Simulation summary

formula & symmetry & case & functional & remark & result \\
\hline
Sr2RhO4 & I41/acd, no. 142 & single indium impurity atom & r²SCAN & it replaces Rh & solution energy referenced to the solute chemical potential at saturation 0.97 eV; volume change 9.2 Å³ per solute atom \\
TiVN2 & P4/mmm & dilute Si solute & r²SCAN & it replaces V & solution energy referenced to the solute chemical potential at saturation 1.69 eV; volume change -1.8 Å³ per solute atom \\
La2Zn6Ge3 & P-62m, no. 189 & single phosphorus impurity atom & r²SCAN & it replaces Ge & solution energy referenced to the solute chemical potential at saturation 0.77 eV; volume change -3.4 Å³ per solute atom \\
hexagonal Sb2Te & P-3m1 & dilute Ga solute & r2SCAN+rVV10 & it replaces Sb & solution energy referenced to the solute chemical potential at saturation 0.35 eV; volume change -14.0 Å³ per solute atom \\
V3GeN & Cmcm, no. 63 & single selenium impurity atom & r²SCAN & it replaces Ge & solution energy referenced to the solute chemical potential at saturation 1.56 eV; volume change 0.9 Å³ per solute atom \\
YPd5Al2 & I4/mmm & dilute Cu solute & r²SCAN & it replaces Al & solution energy referenced to the solute chemical potential at saturation 0.16 eV; volume change -2.2 Å³ per solute atom \\
TiS & P-6m2, no. 187 & dilute Hf on the Ti site (HfTi) & r²SCAN & - & solution energy referenced to the solute chemical potential at saturation 0.12 eV; volume change 5.5 Å³ per solute atom \\
TaW7 & Im-3m, no. 229 & single copper impurity atom & r²SCAN & it replaces W & solution energy referenced to the solute chemical potential at saturation 1.88 eV; volume change -2.8 Å³ per solute atom \\
Ta3AlC2 MAX phase & - & single cobalt impurity atom & r²SCAN & it replaces Al & solution energy referenced to the solute chemical potential at saturation 1.84 eV; volume change -0.3 Å³ per solute atom; impurity magnetic moment 1.9 μ_B \\
ordered TiGe0.5Si1.5 & Pmmn, no. 59 & single sulfur impurity atom & r²SCAN & it replaces Ge & solution energy referenced to the solute chemical potential at saturation 2.21 eV; volume change -1.5 Å³ per solute atom \\
cubic Laves phase LaAl2 & Fd-3m & dilute Sn solute & r²SCAN & it replaces Al & solution energy referenced to the solute chemical potential at saturation 0.39 eV; volume change 8.4 Å³ per solute atom \\
SrRu2P2 & I4/mmm, no. 139 & single gallium impurity atom & r²SCAN & it replaces P & solution energy referenced to the solute chemical potential at saturation -0.17 eV; volume change 2.7 Å³ per solute atom \\
delta-AuSn & P63/mmc & dilute Mn solute & r²SCAN & it replaces Sn & solution energy referenced to the solute chemical potential at saturation 0.45 eV; volume change -8.2 Å³ per solute atom; impurity magnetic moment 4.4 μ_B \\